Simulation summary

tin(IV) sulfide (SnS2) [Fd-3m, no. 227], Sn-site Ga, at the chemical potential limit most favorable to the defect by r²SCAN with HSE06 band edges -> formation energy with Fermi level in mid gap 1.17 eV
NiV3O8 [P1, no. 1] by DFT-HSE06 -> sizes of the largest moments within atomic spheres (Ni) 1.68 μB, sizes of the largest moments within atomic spheres (V) 0.74 μB
TiMo3, (010) film, about 9 Å thick ({110} on the underlying cubic axes), with Ta for the outermost Ti by rev-vdW-DF2 -> density of states within about 0.2 eV of the Fermi level 0.801 states/eV per atom
Sc3CoIn3Sn2 [P-62m, no. 189] by DFT-r2SCAN -> net moment 0.00 μB per atom
Li3Zn(CO3)(PO4) [P21] by DFT-r2SCAN -> field gradient Vzz (Zn) -3.24 ×10²¹ V/m², field gradient's asymmetry (Zn) 0.44, quadrupole coupling size (Zn) 9.55 MHz, highest NQR line (Zn) 2.76 MHz, field gradient Vzz (C) 2.94 ×10²¹ V/m², field gradient's asymmetry (C) 0.15
(10-11)-oriented Fe3Ga2 surface [R-3m, no. 166], 4.2 Å thick by PBEsol+SOC -> theoretical band gap 0.00 eV
LaNi2Si3 [I4/mmm, no. 139] by DFT-r2SCAN -> interband ε2 (0.5 eV) 68, interband ε2 (0.75 eV) 40, interband ε2 (1 eV) 27, interband ε2 (1.25 eV) 18, interband ε2 (1.5 eV) 17, interband ε2 (2 eV) 13
HfZrPt [Pnma] by DFT-r2SCAN -> absorption of a small sphere in water (400 to 700 nm) 14 μm²/μm³, absorption of a small sphere in water (700 to 1350 nm) 5.1 μm²/μm³
MgAgAl2 [Cmcm] by DFT-r2SCAN -> mean Bader charge (Mg) 1.57 e, mean Bader charge (Ag) -2.75 e, mean Bader charge (Al) 0.59 e
YMg2In3 [Cmmm, no. 65] by phonons alone in r²SCAN, at 300 K -> mean free path of electrons at 300 K in r2SCAN, with any correction for spin-orbit coupling 11.3 nm, phonon-limited resistivity at 300 K 13.59 μΩ cm
HfTi2GeC4 [P3m1] by DFT-PBEsol -> lowest optical phonon at the zone centre (negative if imaginary) 75.70 cm⁻¹
MgZn4S2Se3 [R3m, no. 160] by DFT-PBEsol -> hole mass (harmonic mean over directions) 0.322 m_e
tin niobate (SnNb2O6) [R3m, no. 160], at T = 300 K by DFT-r2SCAN -> cubic forces at classical thermal displacements percent of harmonic 15, four phonon percent of heat carrying phonons scattering 15, tunnelling percent of conductivity 58
strontium orthogermanate (Sr2GeO4) [Pna2_1, no. 33], O-site N, Wyckoff position 4a (0.25, 0.51, 0.36) by r²SCAN with HSE06 band edges -> transition level below conduction band (+3/+2) 4.71 eV, transition level above valence band (0/-1) 2.60 eV, transition level below conduction band (0/-1) 2.87 eV
silicon monotelluride (SiTe) [Pnma, no. 62] by DFT-HSE06 -> theoretical least direct gap 0.35 eV
B19 ZrPd by DFT-r2SCAN -> mean Bader charge (Zr) 1.40 e, mean Bader charge (Pd) -1.40 e
K2TiHF7 [P2_1/m, no. 11] by DFT-r2SCAN -> hole mass (along b) 13 m_e, hole mass (along a) 18 m_e
thorium(IV) chloride (ThCl4) [I4_1/amd, no. 141], Li interstitial, at the chemical potential limit most favorable to the defect by r²SCAN+rVV10 with HSE06 band edges (remark: further charges may be stable) -> formation energy with Fermi level in mid gap -1.21 eV
YAgSnS3 [Pnma, no. 62], S vacancy, 4c position, (x, y, z) = (0.39, 0.25, 0.05), growth chemical potentials minimizing the defect's E_form by r²SCAN with HSE06 band edges (remark: further charges may be stable) -> formation energy with Fermi level in mid gap 2.26 eV
ilmenite-type ZnTiO3 [R-3], interstitial Ti by DD-RSH-CAM -> transition level above valence band (+4/+3) 3.31 eV, transition level below conduction band (+4/+3) 2.75 eV, transition level above valence band (+3/+2) 4.07 eV, transition level below conduction band (+3/+2) 2.00 eV
AlHfTaO6 [P21/c] by DFT-r2SCAN -> density 8.33 g/cm³, energy above competing phases 48 meV/atom, cohesive energy 7.24 eV/atom
Li3LuBr6 [C2/c] by r²SCAN+rVV10 -> nearest neighbours (Li–Br) 2.69 Å, nearest neighbours (Lu–Br) 2.73 Å
Hf3NbN3 [R3m, no. 160] by DFT-PBEsol -> lowest optical phonon at the zone centre (negative if imaginary) 60.28 cm⁻¹
Sn3S5 [P2_1/m, no. 11] by r²SCAN+rVV10 -> energy of formation -0.51 eV per atom
thallous oxide (Tl2O) [R-3m, no. 166] by BEEF-vdW, with its ensemble's spread -> energy of formation -0.62 eV per atom [lab value: formation enthalpy = -41.9 kcal/mol (298 K)]
Ca3InN3 [Cmcm, no. 63] by DFT-HSE06 -> volume 17.1 Å³ per atom
ScPTe [Pmm2, no. 25] by r²SCAN+rVV10 -> energy of formation -1.06 eV per atom
RaZr(PO4)2 [C2/m, no. 12] by DFT-r2SCAN -> electron density of states mass 2.2 m_e, effective density of conduction states at 300 K 8.3e+19 per cm³, distance to the next conduction band 0.33 eV, hole mass 3.3 m_e, hole density of states mass 5.5 m_e, effective density of valence states at 300 K 3.2e+20 per cm³
α-OsP4 [P21/c] by DFT-r2SCAN -> energy above hull 17 meV/atom, cohesive energy 4.78 eV/atom, density 6.72 g/cm³, formation energy with spin-orbit coupling -0.439 eV/atom [lab value: density = 6.78 g/cm³ (r (CdP4 type), 298 K, X-ray density)]
EuMgCdP2 [P3m1] by DFT-HSE06 -> theoretical least direct gap 1.38 eV
Ca2ZnOsO6 [P21/c], 189Os Mössbauer spectrum by DFT-r2SCAN -> isomer shift against a source of ¹⁸⁹Ir (Os) -0.91 mm/s
Zr4AuZnC2 [P-6m2, no. 187] by DFT-r2SCAN -> theoretical band gap 0.00 eV